Simulation summary

crystal, space group, functional, result
CsInSnBr4, I4mm, r2SCAN+rVV10, main component V_zz of the EFG tensor at Cs -3.36 ×10²¹ V/m²; asymmetry parameter of the electric field gradient at Cs 0.00; Cs quadrupolar coupling constant C_Q (absolute value) 0.279 MHz; highest zero-field quadrupole resonance frequency of the Cs nuclei 0.060 MHz; main component V_zz of the EFG tensor at In -13.2 ×10²¹ V/m²; asymmetry parameter of the electric field gradient at In 0.00
TiCl3, P-1, r2SCAN+U+rVV10, main component V_zz of the EFG tensor at Ti 6.54 ×10²¹ V/m²; asymmetry parameter of the electric field gradient at Ti 0.00; Ti quadrupolar coupling constant C_Q (absolute value) 39.1 MHz; highest zero-field quadrupole resonance frequency of the Ti nuclei 8.37 MHz
KFeSe2, C2/c, r2SCAN+rVV10, main component V_zz of the EFG tensor at K 0.61 ×10²¹ V/m²; asymmetry parameter of the electric field gradient at K 0.08; K quadrupolar coupling constant C_Q (absolute value) 0.891 MHz; highest zero-field quadrupole resonance frequency of the K nuclei 0.446 MHz; main component V_zz of the EFG tensor at Fe -1.67 ×10²¹ V/m²; asymmetry parameter of the electric field gradient at Fe 0.43
Zn2O(SO4), C2/m, r2SCAN, main component V_zz of the EFG tensor at S -0.97 ×10²¹ V/m²; asymmetry parameter of the electric field gradient at S 0.50; S quadrupolar coupling constant C_Q (absolute value) 1.62 MHz; highest zero-field quadrupole resonance frequency of the S nuclei 0.844 MHz
ordered In0.2Ga0.6Al0.2, C2/m, r2SCAN, main component V_zz of the EFG tensor at In -3.77 ×10²¹ V/m²; asymmetry parameter of the electric field gradient at In 0.96; In quadrupolar coupling constant C_Q (absolute value) 70.3 MHz; highest zero-field quadrupole resonance frequency of the In nuclei 10.8 MHz; main component V_zz of the EFG tensor at Al -1.14 ×10²¹ V/m²; asymmetry parameter of the electric field gradient at Al 0.27
Sc4Ir2Zn, R-3m, r2SCAN, main component V_zz of the EFG tensor at Zn -0.35 ×10²¹ V/m²; asymmetry parameter of the electric field gradient at Zn 0.00; Zn quadrupolar coupling constant C_Q (absolute value) 1.03 MHz; highest zero-field quadrupole resonance frequency of the Zn nuclei 0.308 MHz
Ca3AgGe3, C2/m, r2SCAN, main component V_zz of the EFG tensor at Ag 7.85 ×10²¹ V/m²; asymmetry parameter of the electric field gradient at Ag 0.41
NaPbIn2I6, R3, r2SCAN+rVV10, main component V_zz of the EFG tensor at Na 0.02 ×10²¹ V/m²; main component V_zz of the EFG tensor at Pb 0.47 ×10²¹ V/m²; asymmetry parameter of the electric field gradient at Pb 0.00
ScCu4ZnGa2, R-3m, r2SCAN, main component V_zz of the EFG tensor at Sc -1.26 ×10²¹ V/m²; asymmetry parameter of the electric field gradient at Sc 0.00; Sc quadrupolar coupling constant C_Q (absolute value) 6.70 MHz; highest zero-field quadrupole resonance frequency of the Sc nuclei 1.43 MHz; main component V_zz of the EFG tensor at Zn 0.14 ×10²¹ V/m²; asymmetry parameter of the electric field gradient at Zn 0.00
Y2Cu4Zn3Al, P-4m2, r2SCAN, main component V_zz of the EFG tensor at Y 3.85 ×10²¹ V/m²; asymmetry parameter of the electric field gradient at Y 0.07; main component V_zz of the EFG tensor at Al -1.52 ×10²¹ V/m²; asymmetry parameter of the electric field gradient at Al 0.00; Al quadrupolar coupling constant C_Q (absolute value) 5.38 MHz; highest zero-field quadrupole resonance frequency of the Al nuclei 1.62 MHz
V2Ni3Ru, Cmmm, r2SCAN, main component V_zz of the EFG tensor at V 1.11 ×10²¹ V/m²; asymmetry parameter of the electric field gradient at V 0.87; V quadrupolar coupling constant C_Q (absolute value) 1.39 MHz; highest zero-field quadrupole resonance frequency of the V nuclei 0.274 MHz; main component V_zz of the EFG tensor at Ru -4.96 ×10²¹ V/m²; asymmetry parameter of the electric field gradient at Ru 0.06
Y3Co4Al4, I-43m, r2SCAN, main component V_zz of the EFG tensor at Y -12.9 ×10²¹ V/m²; asymmetry parameter of the electric field gradient at Y 0.03; main component V_zz of the EFG tensor at Co -1.35 ×10²¹ V/m²; asymmetry parameter of the electric field gradient at Co 0.04; Co quadrupolar coupling constant C_Q (absolute value) 13.8 MHz; highest zero-field quadrupole resonance frequency of the Co nuclei 2.95 MHz